[r²SCAN+rVV10] OsSrCl6 in R-3m: NN Os–Cl separation = 2.32 angstrom, NN Sr–Cl separation = 3.17 angstrom
[r²SCAN+rVV10] PaAsS4 in C2: NN As–S separation = 2.29 angstrom, NN Pa–S separation = 2.62 angstrom
[r2SCAN] CdBaAsF in P4/nmm: NN Ba–F separation = 2.66 angstrom, NN Cd–As separation = 2.78 angstrom
[r²SCAN+rVV10] RbAuI2Br2 in P21/c: NN Au–Br separation = 2.46 angstrom, NN Au–I separation = 2.66 angstrom, NN Rb–Br separation = 3.53 angstrom
[r²SCAN+U] K2Mn2P2O7F2 in Pbcn: NN P–O separation = 1.51 angstrom, NN Mn–F separation = 2.07 angstrom, NN K–F separation = 2.54 angstrom
[r²SCAN+rVV10] PbSr5Se6 in C2/m: NN Pb–Se separation = 3.11 angstrom, NN Sr–Se separation = 3.11 angstrom
[r²SCAN+rVV10] WMo3Te4S4 in P-6m2: NN Mo–S separation = 2.45 angstrom, NN W–S separation = 2.45 angstrom, NN Mo–Te separation = 2.69 angstrom
[r2SCAN] TlBeInF4 in P21/m: NN Be–F separation = 1.55 angstrom, NN In–F separation = 2.32 angstrom, NN Tl–F separation = 2.78 angstrom
[r2SCAN] AlMn3 in Pmmm: nearest-neighbour spacing d(Mn–Mn) = 2.61 angstrom, NN Mn–Al separation = 2.65 angstrom
[r²SCAN+rVV10] C12H28Cs2MgN12O22 in P-1: NN O–H separation = 0.97 angstrom, NN N–H separation = 1.03 angstrom, NN C–O separation = 1.23 angstrom, NN C–N separation = 1.34 angstrom, NN Mg–O separation = 2.05 angstrom, NN Cs–O separation = 2.98 angstrom
[r²SCAN+rVV10] BiSc4Te3 in Cmmm: NN Sc–Te separation = 2.94 angstrom, NN Bi–Sc separation = 2.95 angstrom
[r2SCAN] PuTlRb2O6 in I4/mmm: NN Pu–O separation = 1.90 angstrom, NN Tl–O separation = 2.00 angstrom, NN Rb–O separation = 3.07 angstrom